Zr5Ga3 (P63/mcm) by r2SCAN+rVV10 => volume per atom 20.2 A^3/atom
C10H12IN3O (No. 2) by r2SCAN+rVV10 => effective mass of electrons at an angle of 5° to the crystallographic b axis 6.2 m_0, effective electron mass at 7° to the a direction 12 m_0, electron effective mass me* at 5° from the (001) normal 22 m_0
NiH10As4O16 (No. 2) by r2SCAN+U+rVV10 (remark: the magnetic order is undecided) => magnetisation μ0M 0.07 T, energy of the lowest non-ferromagnetic order relative to the ferromagnetic state 0.0 meV per magnetic atom
rubidium potassium indium bromide (Rb2KInBr4) (No. 10), +2% [001] uniaxial strain by WC => E_strain 0.601 meV per atom, applied uniaxial stress (σ > 0 for tension) 0.261 GPa
ZnInAsSe (R3m) by DFT-HSE06 => computed smallest direct gap 1.03 eV, computed E_gap with SO coupling 0.89 eV, computed minimum direct band gap with spin-orbit coupling 0.89 eV
MgTa2S4 (Imm2), electrons by r2SCAN+SOC (remark: The undoped crystal's own electrons and holes change the coefficient by 10 μV/K or more up to 10¹⁸ per cm³ at 300 K, up to 10¹⁹ at 600 K and up to 10²⁰ at 900 K, and the second set's often at heavier doping and lower temperature too. Those values hang on the gap, and on giving electrons and holes the same relaxation time. r2SCAN usually makes a gap too narrow. HSE06 gives these bands a gap of 0.48 eV) => maximum power factor divided by relaxation time at 300 K 17 ×10¹⁰ W/(m K² s), maximum power factor divided by relaxation time at 600 K 45 ×10¹⁰ W/(m K² s), maximum power factor divided by relaxation time at 900 K 68 ×10¹⁰ W/(m K² s)
intermetallic BaMgAg2Au (No. 44) by DFT-r2SCAN => computed E_gap with SO coupling 0.00 eV
barium molybdenum oxide (Ba3MoO6) (No. 14), n-type conduction by r2SCAN+SOC => absolute Seebeck coefficient S(T = 300 K) at doping level N = 1e+18 cm⁻³ -548 μV/K, absolute Seebeck coefficient S(T = 300 K) at doping level N = 1e+19 cm⁻³ -355 μV/K, absolute Seebeck coefficient S(T = 300 K) at doping level N = 1e+20 cm⁻³ -187 μV/K, absolute Seebeck coefficient S(T = 300 K) at doping level N = 1e+21 cm⁻³ -64 μV/K
intermetallic Mg2InAl (No. 123) by DFT-r2SCAN => interband ε2 at 0.5 eV 27, interband ε2 at 0.75 eV 16, interband ε2 at 1 eV 11, interband ε2 at 1.25 eV 22, interband ε2 at 1.5 eV 45, interband ε2 at 2 eV 32
intermetallic PdCuGa2 (No. 123) by DFT-PBEsol => volume per atom 13.8 A^3/atom
cesium protactinium selenide (CsPaSe2) (No. 11) by r2SCAN+rVV10 => electric field gradient (EFG) Vzz at cesium nuclei -17.9 ×10²¹ V/m², electric field gradient asymmetry η at the cesium nucleus 0.01, magnitude of CQ(Cs) 1.49 MHz, highest ν_NQR(Cs) 0.319 MHz
barium silver scandium selenide (BaAgScSe3) (No. 11), Sc-on-Ba antisite defect by r2SCAN+rVV10 with HSE06 band edges => E(+/0) - E_VBM 1.39 eV, E_CBM - E(+/0) 0.03 eV
intermetallic LaMg4Ir (No. 51) by DFT-r2SCAN (remark: metallic, and in good metals electrons carry most of the heat) => Pugh's ductility index (B/G) 1.98, longitudinal sound velocity vL 4.11 km s⁻¹, sound velocity vT (shear mode) 2.26 km s⁻¹, average sound speed v_avg 2.52 km s⁻¹, Debye temperature θD 262 K, lower limit of lattice thermal conductivity 0.59 W/(m·K)
barium titanium sulfide (Ba3Ti2S7) (No. 65) by r2SCAN+rVV10 => volume per atom 23.6 A^3/atom
Cs2IF (P4/mmm) by DFT-r2SCAN => volume per atom 48.1 A^3/atom
intermetallic Mg5Ag3 (No. 140) by DFT-r2SCAN => stiffness matrix element C11 120 GPa, stiffness matrix element C12 40.0 GPa, stiffness matrix element C13 19.4 GPa, stiffness matrix element C33 140 GPa, stiffness matrix element C44 20.6 GPa, stiffness matrix element C66 38.7 GPa
FeRu2(CO)6Cl6·2H2O (No. 14) by r2SCAN+U+rVV10 => nearest-neighbour bond length d(H–O) 0.97 Å, nearest-neighbour bond length d(C–O) 1.13 Å, nearest-neighbour bond length d(Ru–C) 1.88 Å, nearest-neighbour bond length d(Fe–O) 2.09 Å, nearest-neighbour bond length d(H–Cl) 2.29 Å, nearest-neighbour bond length d(Ru–Cl) 2.43 Å
BaAg2HfSe2S2 (No. 5) by r2SCAN-L => formation enthalpy -1.22 eV/atom
InGa3Se4Te2 (No. 8) by DFT-PBEsol => lowest zone-center optical phonon frequency (negative if imaginary) 34.53 1/cm
intermetallic ScAgZn14 (No. 38) by DFT-r2SCAN => worst-axis ρ0λ 14.7 ×10⁻¹⁶ Ω m²
K2NiO2, (110) film, about 11 Å thick, with Co for the outermost Ni by DFT-r2SCAN => magnetic moment 0.50 μB per atom
intermetallic Cu10ZnAl6 (No. 162) by DFT-r2SCAN => wavelength of the dip in R(λ) 620 nm, R at the reflectance dip 56 %
In6Te5S (No. 8) by DFT (LDA) (remark: doubtful: it includes the strain energy of another functional's geometry) => formation enthalpy -0.31 eV/atom
LiBaBO3 (No. 14) by DFT-r2SCAN => cv at 298 K 0.507 J/(g K)